DFT results

- Ca2PdPt2Be (Cmcm): r2SCAN meta-GGA cell volume V (24 atoms) 418.1 Å³, volume per atom 17.42 Å³
- Ca3Ag8NiV16O48 (P4): r²SCANh volume of the conventional unit cell 1065 Å³, number of atoms in the cell 76
- Y3Sc2AlN6 (Cmmm): r2SCAN meta-GGA unit cell volume (Z = 2) 308.9 Å³
- WMoN2 (P-6m2): PET-OMAD-S (machine-learned potential) unit-cell volume 158.9 Å³, number of formula units Z 4
- Ca5V3O12 (P212121): r²SCAN+U unit cell volume (80 atoms) 1131 Å³
- PtAg2Au (P4/mmm): HSE06 hybrid DFT volume of the unit cell 67.33 Å³, number of atoms in the cell 4
- La2Co3Al9 (Cmcm): DFT (PBE) unit-cell volume (Z = 4) 943.0 Å³
- Sr2AgZn (Amm2): r2SCAN meta-GGA cell volume (8 atoms) 253.2 Å³